Calculated properties

According to PBE+D3(BJ), a sheet of TaTe2 [R-3m] (3 layers) has a cleavage energy of 0.6 J/m2.